MS1 run on Cr₂N₅Ti₂V (R3m) (remark: another spin order may be lower) finished: net magnetic moment = 5.82 μB per formula unit
r2SCAN run on BiO₃V (R3c) finished: magnetic moment per formula unit = 2.0 μB
r2SCAN run on AgGeRu₂ (P2₁) finished: total magnetic moment = 0.00 μB per formula unit
PBE run on CoTi (Pm3̄m) (remark: doubtful: the run may have ended in a false, metastable or unconverged electronic or spin state) finished: net magnetic moment = 0.00 μB/formula unit
r²SCAN+U+rVV10 run on MnO₆SnZn₂ (Pc) finished: net magnetic moment = 0.00 μB per formula unit
r2SCAN run on Co₄NiRh (Amm2) finished: magnetic moment = 8.86 μB/formula unit
r²SCAN0 run on spinel Fe₂O₄Zn (Fd3̄m) finished: net moment = 10.00 μB/formula unit
r2SCAN run on B₂BeC₂ (Cc) finished: net magnetic moment = 0.00 μB/formula unit